Computed values

Calculations on trigonal KNaZn₂As₂ in P3̄m1 with DFT-PBEsol yield a lowest Γ-point phonon frequency excluding acoustic modes (imaginary reported as negative) of 50.10 1/cm.

With DFT (r2SCAN), we obtain for the (301) surface of Mg2Ga5 in I4/mmm a WF of 4.08 eV.

Calculations on the (112̄0) surface plane of rhombohedral Rb₂K₂CdP₂ in R3̄m (5.8 Å thick) with DFT (r2SCAN) yield a surface energy σ of 0.23 J m-2.

Calculations on K2NaAgF4 in P2/m with DFT (r2SCAN) yield a m_e* along b of 0.58 m₀, an effective electron mass at 12° to the c direction of 0.63 m₀ and an electron effective mass at 12° from the normal to the bc plane of 0.64 m₀.

Calculations on rhombohedral Ba₄Ru₃NbO₁₂ in R3̄m with DFT (r2SCAN) yield a niobium electric field gradient (V_zz) of 2.32 ×10²¹ V/m², a quadrupole asymmetry parameter for niobium of 0.00, an absolute value of eQV_zz/h at the niobium nucleus of 18.0 MHz and a Nb NQR frequency ν_NQR (highest line) of 2.99 MHz.

With r²SCAN+rVV10, we obtain for C10H12CoN2O8S2 in C2/c an absolute value of eQV_zz/h at the cobalt nucleus of 126 MHz, a Co NQR frequency ν_NQR (highest line) of 24.9 MHz, a sulfur electric field gradient (V_zz) of 1.11 ×10²¹ V/m², a quadrupole asymmetry parameter for sulfur of 0.82, an absolute value of eQV_zz/h at the sulfur nucleus of 1.86 MHz and a S NQR frequency ν_NQR (highest line) of 1.03 MHz.

With DFT (r2SCAN), we obtain for a dilute solid solution of indium in orthorhombic Y₃Pd₂Si₃ in Cmcm (remark: it replaces Si) a solution energy E_sol at solute saturation of 0.48 eV and a volume change of the host lattice of 10.4 Å³ per solute atom.

Calculations on Pt2CuSn in I4/mmm with DFT (r2SCAN) yield a ρλ product along the least favorable axis of 15.6 ×10⁻¹⁶ Ω m².